r²SCAN gives W migration by the vacancy mechanism in Co (space group P63/mmc) (hcp, on Co's site, paired with a vacancy of Co) (remark: In r2SCAN this host's supercell distorts by itself, as its close-packed layers shift by about 0.02 Å into pairs, which gains about 0.3 eV) a 3D migration barrier of 0.78 eV, a max. ETS over solute jumps of 0.50 eV and a diffusion activation energy of 2.66 eV. Experiment gives Co (phase not stated) an activation energy of diffusion of 238.4 kJ/mol, or 2.471 eV (for W, 1373 to 1573 K, chemical diffusion, 0-5 at% W). r²SCAN predicts that orthorhombic TiWRe (space group Cmcm, orthorhombic) has a L* (CIELAB colour) of 80, a CIELAB a* (+ red, − green) of 1, a b* (CIELAB color) of 3 and a CIE 1976 a,b chroma of 3. HSE12s predicts that tetragonal CaTiIrAl (space group P-42m, tetragonal) has a calculated band-gap energy of 0.4 eV. r2SCAN+rVV10 predicts that monoclinic SrTeSe2 (space group Pm, monoclinic) has an atomic volume of 29 Å^3/atom. PET-OMAD-S (machine-learned potential) predicts that Ga7PSb6 (space group I-4m2) has a Voigt–Reuss–Hill shear modulus of 27.82 GPa, an E_VRH of 70.72 GPa, an elastic constant C11 of 94.63 GPa, an elastic constant C12 of 21.64 GPa, an elastic constant C13 of 38.50 GPa and an elastic constant C33 of 76.96 GPa. r2SCAN+rVV10 predicts that Sr3SnO(111) grown on hexagonal MoTe2(0001) has a minimum interfacial distance of 3.44 angstrom and an interface dipole Δ of -1.20 eV. PBEsol predicts that tetragonal Fe7Co5PtNi (space group P4mm, tetragonal) (P = 10 GPa) has a magnetic moment of 2.0 μ_B/atom. r2SCAN+rVV10 predicts that hexagonal CmHBr2 (space group P63/mmc, hexagonal) has a u_rms(Cm) ∥ c at 298 K of 0.107 angstrom, a root-mean-square thermal displacement of Cm atoms perpendicular to the c axis at 298 K of 0.077 angstrom, an rms vibrational amplitude of hydrogen in the c direction at 298 K of 0.172 angstrom, a root mean square atomic displacement (H, ⊥ c, 298 K) of 0.137 angstrom, an rms vibrational amplitude of bromine in the c direction at 298 K of 0.104 angstrom and a root mean square atomic displacement (Br, ⊥ c, 298 K) of 0.107 angstrom. r²SCAN gives RbK2TcO4 (space group I-42m) a Vzz at the O nucleus of 6.51 ×10²¹ V/m², an O quadrupolar asymmetry parameter ηQ of 0.47, an absolute value of eQV_zz/h at the oxygen nucleus of 4.03 MHz and a frequency of the uppermost O NQR line of 1.16 MHz. r²SCAN gives Al on La's site next to a vacancy of La in hexagonal La2O3 (space group P-3m1) (remark: the host may rearrange around Al_La–v_La(-1); Al_La–v_La can rearrange into a lower defect) a trap level Et − Ev (3-/-) of 0.75 eV. r²SCAN gives trigonal TiFe2P2 (space group P-3m1, trigonal) a formation energy per atom of -0.6 eV/atom. PBEsol predicts that hexagonal Ti2MoAlC2 (space group P63mc, hexagonal) has an elastic constant C33 of 343.3 GPa, an elastic constant C44 of 153.7 GPa, a polycrystalline Poisson's ratio ν (Hill average) of 0.201, an isotropic aggregate VP of 8.377 km/s, a transverse acoustic velocity vT in polycrystalline form of 5.127 km/s and a Debye temperature ΘD from the average sound velocity of 733.4 K. r2SCAN+D3(BJ)-ATM gives In(Cd) in monoclinic ordered Mg0.25Cd0.5Zn0.25O (space group C2/m, monoclinic) (site fraction 1/8) a substitution energy E_sub of 0.0 eV. r²SCAN gives orthorhombic Ba3Mg4Si4 (space group Immm, orthorhombic) a second-order elastic constant C44 of 34.7 GPa, a second-order elastic constant C55 of 36.9 GPa and a second-order elastic constant C66 of 31.6 GPa. HSE06 gives wolframite-type indium vanadate (P = 3 GPa) a calculated smallest valence-to-conduction band gap at the same k-point of 3.074 eV. HSE06 gives Bi-2201 (Sr2Bi2CuO6) (space group Cccm, orthorhombic) a largest absolute integrated magnetization in any Cu atomic sphere of 0.61 Bohr magnetons. r2SCAN + spin-orbit coupling gives electrons as charge carriers in monoclinic Ag2Zn3F8 (space group C2/m, monoclinic) a S at carrier concentration 1e+18 cm⁻³ and T = 600 K of -494 uV/K, a S at carrier concentration 1e+19 cm⁻³ and T = 600 K of -298 uV/K and a S at carrier concentration 1e+20 cm⁻³ and T = 600 K of -124 uV/K. r²SCAN gives amorphous In61Zn30Sn9 oxide (remark: a learned potential made the glass) a static dielectric constant of 15.527. r2SCAN with HSE06 band edges predicts that F(O) in monoclinic La2YRhO6 (space group P21/c, monoclinic) (site 4e, (x, y, z) = (0.15, 0.04, 0.26), μ limit with the lowest defect E_form) has a ΔEf(q = +1) with the Fermi energy at the VBM of 0.01 eV, a ΔEf(q = 0) with the Fermi energy at the VBM of 2.19 eV and a ΔEf(q = -1) with the Fermi energy at the VBM of 5.14 eV. r2SCAN+D3(BJ) gives tetragonal CsAgOsO4 (space group I-4, tetragonal) (same cell size and shape as CsNaOsO4) (remark: doubtful) a static dielectric constant of 7. r2SCAN+U predicts that triclinic Li7Ti5O12 (space group P1, triclinic) has a formation energy per atom of -2.9 eV/atom. HSE06 predicts that trigonal CoThBr (space group P-3m1, trigonal) has a calculated band-gap energy of 0.0 eV. r²SCAN predicts that tetragonal Sc5Ir4Zn (space group P4/mmm, tetragonal) has a ρλ product along the least favorable axis of 26.1 ×10⁻¹⁶ Ω m². r²SCAN gives monoclinic aluminium oxide (Al2O3) (space group Cc, monoclinic) a modulus of elasticity in shear of 35.6 GPa and a modulus of elasticity of 94 GPa. As measured, Al2O3 (phase not stated) has a shear modulus of 148 GPa (ceramic) and a Young's modulus of 400 GPa (platelets). r2SCAN+rVV10 gives rhombohedral KNa2PuI6 (space group R3, rhombohedral) an E_hull of 36 meV atom⁻¹, an energy of cohesion of 3.03 eV/atom, a crystallographic density Dx of 4.40 g/cm^3 and a formation energy with SOC of -1.445 eV/atom. HSE06 predicts that Th3P4-type Th3Sb4 has an ε∞ of 26.0, an optical refractive index of 5.10, an optical anisotropy Δn of 0.000, a reflectance R (hν < Eg) of 0.452 and a high-frequency polarizability α∞ of 44.6 Å³ per formula unit. r2SCAN+U gives monoclinic AmV(PO4)2 (space group C2/m, monoclinic) a magnitude of ms(Am) with SOC of 5.38 Bohr magnetons and a magnitude of ms(V) with SOC of 1.51 Bohr magnetons. r²SCAN gives LaZn3N3 (space group P63/mmc) an rms vibrational amplitude of lanthanum in the c direction at 298 K of 0.088 angstrom, a root mean square atomic displacement (La, ⊥ c, 298 K) of 0.061 angstrom, an rms vibrational amplitude of zinc in the c direction at 298 K of 0.085 angstrom, a root mean square atomic displacement (Zn, ⊥ c, 298 K) of 0.095 angstrom, an rms vibrational amplitude of nitrogen in the c direction at 298 K of 0.076 angstrom and a root mean square atomic displacement (N, ⊥ c, 298 K) of 0.075 angstrom. r2SCAN+rVV10 predicts that BaO (space group P63/m) has a Vzz at the Ba nucleus of 18.8 ×10²¹ V/m², a Ba quadrupolar asymmetry parameter ηQ of 0.57, an absolute value of eQV_zz/h at the barium nucleus of 107 MHz, a frequency of the uppermost Ba NQR line of 56.5 MHz, a Vzz at the O nucleus of 1.87 ×10²¹ V/m² and an O quadrupolar asymmetry parameter ηQ of 0.27. r²SCAN predicts that the (0 1 0) surface of orthorhombic La2Mg4RhIr (space group Amm2, orthorhombic) (outermost layer La2Mg4RhIr, subsurface La2Mg4RhIr) has a surface energy of 1.0 J m-2. r2SCAN+rVV10 gives La6FeTe2 (space group P-62m) a largest sphere-integrated spin magnetisation of 2.54 Bohr magnetons. r2SCAN+D4 gives cubic Laves phase LuIr2 a formation energy per atom of -0.9 eV/atom.